With PBE, we obtain for zinc-blende CdSe (F-43m) a volume of the unit cell (Z = 4) of 235.2 Å³ and a volume per atom of 29.39 Å³.
With r2SCAN, we obtain for La2Zn3In3 (Pmmm, No. 47) a conventional cell volume of 196.4 Å³ and a number of atoms in the cell of 8.
With PET-OMat-S (machine-learned potential), we obtain for NbFeGa5 (P4/mmm) a unit cell volume of 110.6 Å³, a number of atoms in the cell of 7 and a volume per atom of 15.80 Å³.
Calculations on PbCdSe2 (P3m1, No. 156) with SevenNet-l3i5 (machine-learned potential) yield a unit cell volume of 417.4 Å³ and a number of formula units Z of 3.
Calculations on Mn2Pd5Au5 (C2/m, No. 12) with r2SCAN yield a unit-cell volume of 382.6 Å³, a number of formula units Z of 2 and a volume per atom of 15.94 Å³.
With SevenNet-0 (machine-learned potential), we obtain for PdNi3Si4 (Amm2, No. 38) a unit-cell volume of 197.8 Å³, a number of atoms in the cell of 16 and a volume per atom of 12.36 Å³.
With MACE-MPA-0 (machine-learned potential), we obtain for In2GaSb3 (Imm2) a unit cell volume of 406.4 Å³ and a number of atoms in the cell of 12.
Calculations on K4MgI6 (R-3c, No. 167) with r2SCAN+rVV10 yield a unit cell volume (hexagonal axes) of 2619 Å³ and a number of atoms in the cell of 66.
With r2SCAN, we obtain for Sr3Ca4 (Immm, No. 71) a volume of the conventional unit cell (14 atoms) of 681.1 Å³.
With r2SCAN, we obtain for CuCoZrS4 (Imma) a volume of the unit cell of 500.6 Å³ and a number of atoms in the cell of 28.
With rev-vdW-DF2, we obtain for SbF3 (Ama2, No. 40) a unit cell volume (16 atoms) of 259.8 Å³.
With r2SCAN, we obtain for PaNiAg4 (F-43m, No. 216) a unit cell volume of 440.6 Å³ and a number of atoms in the cell of 24.
With r2SCAN, we obtain for Na5AmTaP4 (Cc, No. 9) a unit cell volume of 1071 Å³, a number of atoms in the cell of 44 and a volume per atom of 24.34 Å³.
Calculations on Zr7Mo5C12 (P-62m, No. 189) with r2SCAN yield a unit cell volume of 280.6 Å³, a number of atoms in the cell of 24 and a volume per atom of 11.69 Å³.
With r2SCAN+rVV10, we obtain for rock-salt InN a volume of the unit cell of 100.6 Å³ and a number of formula units Z of 4.
Calculations on LuBiO3 (R3c, No. 161) with PET-MAD-S 1.6+D3(BJ) (machine-learned potential) yield a conventional cell volume (hexagonal axes, 30 atoms) of 441.7 Å³.